Computed values

Formula & Symmetry & Method & Result \\
\hline
Sn$_2$AgY & No. 123 & DFT (r2SCAN) & ε$_2$^inter(3 eV) 12; ε$_2$^inter(5 eV) 7.2 \\
Ni$_2$LaSi$_2$ & No. 139 & DFT (r2SCAN) & ε$_2$^inter(0.5 eV) 53; ε$_2$^inter(0.75 eV) 28; ε$_2$^inter(1 eV) 16; ε$_2$^inter(1.25 eV) 13; ε$_2$^inter(1.5 eV) 8.8; ε$_2$^inter(2 eV) 12 \\
BiSn$_6$In$_{12}$ & No. 166 & DFT (r2SCAN) & ε$_2$^inter(3 eV) 9.0; ε$_2$^inter(5 eV) 2.1 \\
Zn$_3$PtNb$_{12}$ & No. 47 & DFT (r2SCAN) & ε$_2$^inter(0.5 eV) 162; ε$_2$^inter(0.75 eV) 73; ε$_2$^inter(1 eV) 49; ε$_2$^inter(1.25 eV) 45; ε$_2$^inter(1.5 eV) 41; ε$_2$^inter(2 eV) 28 \\
NiCaSi & No. 12 & DFT (r2SCAN) & ε$_2$^inter(3 eV) 7.5; ε$_2$^inter(5 eV) 5.9 \\
AuCu$_8$Ni$_2$ & No. 12 & DFT (r2SCAN) & ε$_2$^inter(0.5 eV) 57; ε$_2$^inter(0.75 eV) 38; ε$_2$^inter(1 eV) 32; ε$_2$^inter(1.25 eV) 26; ε$_2$^inter(1.5 eV) 21; ε$_2$^inter(2 eV) 15 \\
dhcp Pr & No. 194 & DFT (r2SCAN) & ε$_2$^inter(3 eV) 10; ε$_2$^inter(5 eV) 2.5 \\
Zn$_5$Cu$_6$ & No. 71 & DFT (r2SCAN) & ε$_2$^inter(0.5 eV) 72; ε$_2$^inter(0.75 eV) 44; ε$_2$^inter(1 eV) 31; ε$_2$^inter(1.25 eV) 29; ε$_2$^inter(1.5 eV) 19; ε$_2$^inter(2 eV) 8.3 \\
IrMg$_2$ & No. 63 & DFT (r2SCAN) & ε$_2$^inter(0.5 eV) 9.9; ε$_2$^inter(0.75 eV) 10; ε$_2$^inter(1 eV) 22; ε$_2$^inter(1.25 eV) 26; ε$_2$^inter(1.5 eV) 23; ε$_2$^inter(2 eV) 19 \\
AuNbS2 & P63/mmc & DFT (r2SCAN) & ε$_2$^inter(3 eV) 8.7; ε$_2$^inter(5 eV) 12 \\
InAu$_3$Ba$_2$Ge$_4$ & No. 115 & DFT (r2SCAN) & ε$_2$^inter(3 eV) 14; ε$_2$^inter(5 eV) 6.6 \\
IrCu2Ga8 & C2/m & DFT (r2SCAN) & ε$_2$^inter(0.5 eV) 109; ε$_2$^inter(0.75 eV) 70; ε$_2$^inter(1 eV) 49; ε$_2$^inter(1.25 eV) 35; ε$_2$^inter(1.5 eV) 31; ε$_2$^inter(2 eV) 28 \\
InPtCa & No. 62 & DFT (r2SCAN) & ε$_2$^inter(0.5 eV) 55; ε$_2$^inter(0.75 eV) 45; ε$_2$^inter(1 eV) 30; ε$_2$^inter(1.25 eV) 20; ε$_2$^inter(1.5 eV) 16; ε$_2$^inter(2 eV) 12 \\
Ti$_6$C$_4$P & No. 63 & DFT (r2SCAN) & ε$_2$^inter(0.5 eV) 51; ε$_2$^inter(0.75 eV) 39; ε$_2$^inter(1 eV) 31; ε$_2$^inter(1.25 eV) 24; ε$_2$^inter(1.5 eV) 19; ε$_2$^inter(2 eV) 18 \\
La3Cu2Al4 & C2/m & DFT (r2SCAN) & ε$_2$^inter(3 eV) 9.9; ε$_2$^inter(5 eV) 7.1 \\
MgYSi & No. 189 & DFT (r2SCAN) & ε$_2$^inter(3 eV) 18; ε$_2$^inter(5 eV) 7.6 \\
In$_3$Zn$_3$Mg$_{10}$ & No. 189 & DFT (r2SCAN) & ε$_2$^inter(0.5 eV) 191; ε$_2$^inter(0.75 eV) 115; ε$_2$^inter(1 eV) 71; ε$_2$^inter(1.25 eV) 51; ε$_2$^inter(1.5 eV) 37; ε$_2$^inter(2 eV) 18 \\
BaPt4Ge4 & I4/m & DFT (r2SCAN) & ε$_2$^inter(0.5 eV) 31; ε$_2$^inter(0.75 eV) 26; ε$_2$^inter(1 eV) 20; ε$_2$^inter(1.25 eV) 15; ε$_2$^inter(1.5 eV) 16; ε$_2$^inter(2 eV) 18 \\
Pt2RhIn & I-4m2 & DFT (r2SCAN) & ε$_2$^inter(0.5 eV) 55; ε$_2$^inter(0.75 eV) 40; ε$_2$^inter(1 eV) 31; ε$_2$^inter(1.25 eV) 35; ε$_2$^inter(1.5 eV) 30; ε$_2$^inter(2 eV) 30 \\
Al$_2$CuIr & No. 67 & DFT (r2SCAN) & ε$_2$^inter(0.5 eV) 0.06; ε$_2$^inter(0.75 eV) 2.3; ε$_2$^inter(1 eV) 5.8; ε$_2$^inter(1.25 eV) 10; ε$_2$^inter(1.5 eV) 16; ε$_2$^inter(2 eV) 27 \\
Rh$_5$Hf$_4$Sc & No. 123 & DFT (r2SCAN) & ε$_2$^inter(0.5 eV) 48; ε$_2$^inter(0.75 eV) 21; ε$_2$^inter(1 eV) 9.8; ε$_2$^inter(1.25 eV) 9.1; ε$_2$^inter(1.5 eV) 10; ε$_2$^inter(2 eV) 6.4 \\
CaMg7Ag5 & Imm2 & DFT (r2SCAN) & ε$_2$^inter(0.5 eV) 149; ε$_2$^inter(0.75 eV) 60; ε$_2$^inter(1 eV) 42; ε$_2$^inter(1.25 eV) 20; ε$_2$^inter(1.5 eV) 12; ε$_2$^inter(2 eV) 5.9 \\
MnNbTa$_2$ & No. 123 & DFT (r2SCAN) & ε$_2$^inter(3 eV) 22; ε$_2$^inter(5 eV) 14 \\
Al$_4$GaNi & No. 141 & DFT (r2SCAN) & ε$_2$^inter(0.5 eV) 42; ε$_2$^inter(0.75 eV) 26; ε$_2$^inter(1 eV) 9.1; ε$_2$^inter(1.25 eV) 5.3; ε$_2$^inter(1.5 eV) 6.5; ε$_2$^inter(2 eV) 14 \\
Ga$_2$Cu$_3$Pt$_4$ & No. 12 & DFT (r2SCAN) & ε$_2$^inter(3 eV) 9.3; ε$_2$^inter(5 eV) 6.9 \\
La2ZnSi3 & Fmmm & DFT (r2SCAN) & ε$_2$^inter(0.5 eV) 60; ε$_2$^inter(0.75 eV) 45; ε$_2$^inter(1 eV) 33; ε$_2$^inter(1.25 eV) 28; ε$_2$^inter(1.5 eV) 26; ε$_2$^inter(2 eV) 13 \\
Pd$_6$Ba$_2$SbP & No. 166 & DFT (r2SCAN) & ε$_2$^inter(0.5 eV) 39; ε$_2$^inter(0.75 eV) 31; ε$_2$^inter(1 eV) 15; ε$_2$^inter(1.25 eV) 13; ε$_2$^inter(1.5 eV) 14; ε$_2$^inter(2 eV) 15 \\
Ga$_6$RuSr$_2$ & No. 164 & DFT (r2SCAN) & ε$_2$^inter(0.5 eV) 100; ε$_2$^inter(0.75 eV) 59; ε$_2$^inter(1 eV) 54; ε$_2$^inter(1.25 eV) 49; ε$_2$^inter(1.5 eV) 35; ε$_2$^inter(2 eV) 19 \\
CuNi$_2$Fe & No. 123 & DFT (r2SCAN) & ε$_2$^inter(0.5 eV) 40; ε$_2$^inter(0.75 eV) 30; ε$_2$^inter(1 eV) 29; ε$_2$^inter(1.25 eV) 31; ε$_2$^inter(1.5 eV) 22; ε$_2$^inter(2 eV) 24 \\
SrRuGa4 & Pmma & DFT (r2SCAN) & ε$_2$^inter(3 eV) 14; ε$_2$^inter(5 eV) 9.3 \\
Pt$_4$RhCa$_2$Ge$_3$ & No. 115 & DFT (r2SCAN) & ε$_2$^inter(0.5 eV) 104; ε$_2$^inter(0.75 eV) 44; ε$_2$^inter(1 eV) 33; ε$_2$^inter(1.25 eV) 25; ε$_2$^inter(1.5 eV) 26; ε$_2$^inter(2 eV) 17 \\
Ga$_4$Pd$_3$Sr$_2$Ge & No. 115 & DFT (r2SCAN) & ε$_2$^inter(3 eV) 6.5; ε$_2$^inter(5 eV) 5.0 \\